| Crystal | Space group | Method | Remark | Result |
|---|---|---|---|---|
| CaHf3N4 | Cmmm | GGA-PBEsol | - | unit cell volume (Z = 2) 190.1 Å³ |
| Sc2O3 | R-3c | r²SCAN+rVV10 | - | unit cell volume (hexagonal axes, 30 atoms) 347.9 Å³ |
| TbCsS₂ | R3̄m | GGA-PBEsol | - | unit cell volume (hexagonal axes, 12 atoms) 338.4 Å³ |
| Fr2NbF6 | C2/m | r²SCAN | - | unit cell volume 367.0 Å³; number of atoms in the cell 18 |
| FeMn₂Si | F4̄3m | HISS | not the ground state; doubtful: the cell isn't fully relaxed | unit cell volume (Z = 4) 233.8 Å³ |
| CuRhYLa | F4̄3m | r²SCAN+SOC | - | unit cell volume 351.6 Å³; number of atoms in the cell 16; volume per atom 21.97 Å³ |
| Zn₂Cd₃Se₂Te₃ | R3m | MACE-MPA-0 (machine-learned potential) | - | unit cell volume (hexagonal axes) 939.0 Å³; number of formula units Z 3 |
| AgIn | P-6m2 | GGA-PBE | - | unit cell volume 42.60 Å³; number of atoms in the cell 2; volume per atom 21.30 Å³ |
| Ba2GeN | Pnma | r²SCAN | - | unit cell volume 450.1 Å³; number of formula units Z 4; volume per atom 28.13 Å³ |
| MgLaCuGa2 | I-4m2 | r²SCAN | - | unit cell volume 204.2 Å³; number of formula units Z 2; volume per atom 20.42 Å³ |
| In₄TlI₅ | R3̄m | r²SCAN | - | unit cell volume (hexagonal axes) 1282 Å³; number of atoms in the cell 30; volume per atom 42.72 Å³ |
| NiVO4 | C2/m | r²SCANh | - | unit cell volume (24 atoms) 262.8 Å³ |
| BiAg₃Se₄ | P4̄3m | MS2 | - | unit cell volume (Z = 1) 222.5 Å³ |
| Ag₂La | P6/mmm | WC | - | unit cell volume (3 atoms) 70.21 Å³ |
| MgZrPtAg | F-43m | EAM (force field) | - | unit cell volume 298.3 Å³; number of atoms in the cell 16; volume per atom 18.64 Å³ |
| CsAlN₄H₈ | P4/n | r²SCAN+rVV10 | - | unit cell volume 284.5 Å³; number of formula units Z 2 |
| PdPt3 | P4/mmm | PET-OMat-S (machine-learned potential) | - | unit cell volume (4 atoms) 62.04 Å³ |
| KAlSe2 | I-42d | LAK | - | unit cell volume (Z = 4) 465.7 Å³ |
| AsCrF₆ | R3̄ | HSE | - | unit cell volume (hexagonal axes) 341.0 Å³; number of atoms in the cell 24 |
| hcp Y | P63/mmc | MEAM (force field) | - | unit cell volume (2 atoms) 66.35 Å³; volume per atom 33.17 Å³ |
| NaScSe2 | P-3m1 | GGA-PBEsol | - | unit cell volume (4 atoms) 90.77 Å³; volume per atom 22.69 Å³ |
| La₄C₅Cl₂ | C2/m | r²SCAN | - | unit cell volume 914.8 Å³; number of atoms in the cell 44; volume per atom 20.79 Å³ |
| Nb₃ZrN₄ | Pm3̄m | PET-MAD-S 1.6 (machine-learned potential) | - | unit cell volume (Z = 1) 89.12 Å³ |
| Bi₃Eu | P4/mmm | r²SCAN | - | unit cell volume (4 atoms) 124.9 Å³ |
| AuTi₂ | I4/mmm | r²SCAN | - | unit cell volume 101.9 Å³; number of formula units Z 2 |
| GaIn₃N₃Sb | Amm2 | HSE | - | unit cell volume (16 atoms) 295.8 Å³ |
| GaSm₃C | Pnma | r²SCAN | - | unit cell volume 488.6 Å³; number of formula units Z 4 |
| ZnCo₁₀Fe₁₂B₆ | Fm3̄m | GGA-PBE | - | unit cell volume (Z = 4) 1166 Å³ |
| Sn5Si3C4 | Pm | GGA-PBE | - | unit cell volume 225.9 Å³; number of formula units Z 1 |
| AlIn₃F₆ | Immm | r²SCAN | - | unit cell volume 356.0 Å³; number of formula units Z 2 |
| rutile NiF2 | P42/mnm | PBE+U | - | unit cell volume 68.21 Å³; number of formula units Z 2 |
| NbSTe | F4̄3m | GGA-PBEsol | - | unit cell volume 1146 Å³; number of atoms in the cell 48 |